crystal & symmetry & functional & result \\
\hline
Hg$_{3}$GeSe$_{2}$F$_{6}$ & P$\bar{3}$m1 & r2SCAN+rVV10 & Ge–F nearest-neighbor distance 1.80 angstrom; Hg–Se nearest-neighbor distance 2.48 angstrom \\
Heusler Ni$_{2}$ZnGe & - & r2SCAN & Ni–Ge nearest-neighbor distance 2.48 angstrom; Ni–Zn nearest-neighbor distance 2.48 angstrom \\
MgInCr$_{4}$Se$_{8}$ & F$\bar{4}$3m & r2SCAN & Cr–Se nearest-neighbor distance 2.55 angstrom; Mg–Se nearest-neighbor distance 2.56 angstrom; In–Se nearest-neighbor distance 2.62 angstrom \\
IrV$_{3}$O$_{9}$ & C2/c & r2SCAN+U & V–O nearest-neighbor distance 1.67 angstrom; Ir–O nearest-neighbor distance 1.98 angstrom \\
ScPtSi$_{2}$ & Pnma & r2SCAN & Pt–Si nearest-neighbor distance 2.40 angstrom; shortest Si–Si bond length 2.42 angstrom; Sc–Si nearest-neighbor distance 2.82 angstrom \\
MgAu6Zn5 & Immm & r2SCAN & Au–Zn nearest-neighbor distance 2.71 angstrom; Mg–Au nearest-neighbor distance 2.79 angstrom \\
Cs$_{2}$TlIrCl$_{6}$ & Fm$\bar{3}$m & r2SCAN+rVV10 & Ir–Cl nearest-neighbor distance 2.35 angstrom; Tl–Cl nearest-neighbor distance 2.95 angstrom; Cs–Cl nearest-neighbor distance 3.76 angstrom \\
La$_{2}$AgCuO$_{2}$Te$_{2}$ & P$\bar{4}$m2 & r2SCAN & La–O nearest-neighbor distance 2.41 angstrom; Ag–Te nearest-neighbor distance 2.78 angstrom; Cu–Te nearest-neighbor distance 2.78 angstrom \\
La$_{2}$RuPt$_{3}$Ga$_{4}$ & P$\bar{4}$m2 & r2SCAN & Pt–Ga nearest-neighbor distance 2.51 angstrom; Ru–Ga nearest-neighbor distance 2.51 angstrom; La–Ru nearest-neighbor distance 3.28 angstrom \\
Rb$_{3}$Mg$_{2}$CdCl$_{9}$ & P$\bar{3}$m1 & r2SCAN+rVV10 & Mg–Cl nearest-neighbor distance 2.48 angstrom; Cd–Cl nearest-neighbor distance 2.59 angstrom; Rb–Cl nearest-neighbor distance 3.55 angstrom \\
YbCu4Ag & F-43m & r2SCAN & shortest Cu–Cu bond length 2.48 angstrom; Cu–Ag nearest-neighbor distance 2.93 angstrom; Yb–Cu nearest-neighbor distance 2.93 angstrom \\
Ba$_{2}$Zn$_{2}$(PO$_{4}$)$_{2}$(TeO$_{3}$) & P2$_{1}$/c & r2SCAN & P–O nearest-neighbor distance 1.53 angstrom; Te–O nearest-neighbor distance 1.83 angstrom; Zn–O nearest-neighbor distance 1.91 angstrom; Ba–O nearest-neighbor distance 2.62 angstrom \\
RuBr2F6 & P-1 & r2SCAN+rVV10 & Ru–F nearest-neighbor distance 1.84 angstrom; shortest Br–Br bond length 2.23 angstrom \\
CdCr$_{2}$SnO$_{6}$ & R3 & r2SCAN+U & Cr–O nearest-neighbor distance 1.97 angstrom; Sn–O nearest-neighbor distance 2.04 angstrom; Cd–O nearest-neighbor distance 2.18 angstrom \\
BaSr$_{2}$CrF$_{8}$ & P$\bar{1}$ & r2SCAN+U & Cr–F nearest-neighbor distance 1.98 angstrom; Sr–F nearest-neighbor distance 2.41 angstrom; Ba–F nearest-neighbor distance 2.55 angstrom \\
VFeP & P2$_{1}$/m & r2SCAN & Fe–P nearest-neighbor distance 2.17 angstrom; V–P nearest-neighbor distance 2.40 angstrom \\